Simulation summary

| Formula | Space group | System | Method | Remark | Result |
|---|---|---|---|---|---|
| Ag$_2$Pb$_3$Bi$_7$Cu$_3$S$_{16}$ | P2$_1$/m, No. 11 | - | DFT-r2SCAN | - | calculated direct gap E$_g$,dir with spin-orbit coupling included 0.37 eV |
| La2MgMoO6 | P-1 | - | r²SCAN+U shifted to the HSE06 gap | - | calculated absorption threshold measured from the band-gap energy 0.36 eV; E$_{onset}$ (direct absorption, α = 10/μm) 3.58 eV; direct contribution to the absorption coefficient at 589 nm 0.92 per μm; ideal solar conversion efficiency of a 0.5 micron thick PV cell without phonon-assisted absorption 7.8 % |
| Hf5Ga2C3 | R-3m | +1.6% biaxial strain in the (10-10) plane, other dimensions held | DFT-r2SCAN | - | average nearest-neighbor distance ⟨d$_{NN}$⟩ 2.403 Å; shortest Hf nearest-neighbour distance 2.228 Å; distance from Hf to its farthest first-shell neighbor 2.372 Å |
| ordered Mg$_{0.5}$Hg$_{0.5}$Se | P-4m2, No. 115 | Hg-on-Mg antisite, defect formation energy minimized over growth conditions | r²SCAN+rVV10 with HSE06 band edges | - | defect formation energy E^f for a mid-gap Fermi level 0.06 eV |
| intermetallic Zr$_4$RhPd | P4/mmm, No. 123 | - | DFT-r2SCAN | - | V/N 19.7 A^3/atom |
| AgNi$_2$AsO$_6$ | R3, No. 146 | - | DFT-HSE06 | - | calculated smallest direct band-gap energy E$_g$,dir 1.23 eV |
| YB$_{12}$–diamond(111) interface | - | - | r²SCAN with HSE06 band edges | this method failed its lab check | electron Schottky barrier 4.54 eV; hole Schottky barrier 0.76 eV |
| MgO(100) on InP(100) | - | - | r²SCAN+rVV10 | - | W$_{sep}$ 0.69 J/m²; minimum atom–atom distance between film and substrate 2.28 Å; interfacial dipole -1.21 eV |
| CaBiS$_2$Cl | C2/m, No. 12 | - | SevenNet-l3i5 (machine-learned potential) | - | frequency of the lowest Γ-point optical mode (negative values denote imaginary frequencies) 26.71 cm^-1 |
| HfNiAl | P-62m | (11-21) surface, ending in NiAl over Hf and, on the other side, ending in 2 Ni over 2 Hf | DFT-r2SCAN | - | mean E$_{surf}$ 2.09 J/m²; half the trace of the mean surface stress tensor (tensile positive) 1.8 N/m |
| NaTaCl$_6$ (sodium tantalum chloride) | P2$_1$/c, No. 14 | - | r²SCAN+rVV10 | - | elastic constant C$_{44}$ 10.9 GPa; elastic constant C$_{55}$ 5.9 GPa; elastic constant C$_{66}$ 7.5 GPa; elastic constant C$_{15}$ 2.0 GPa; elastic constant C$_{25}$ -0.5 GPa; elastic constant C$_{35}$ -0.4 GPa |
| GaP | - | Pd migration by the interstitial mechanism, zinc-blende, charge 0 | CCSD(T) embedded in RPA+ | The region's orbitals weren't clearly set apart from the rest in both structures, so the two regions may not be alike | energy barrier for migration in three dimensions 0.58 eV |